| Crystal | Theory | Remark | Vibrational entropy S_vib at room temperature [k_B per atom] | Zero-point energy (ZPE) [meV/atom] |
|---|---|---|---|---|
| amorphous Hf71Si29 oxynitride with 43% N | r2SCAN+rVV10 | a learned potential made the glass | 2.19 | 79.2 |
| amorphous S57Sb43 | r2SCAN+rVV10 | a learned potential made the glass | 4.55 | 31.1 |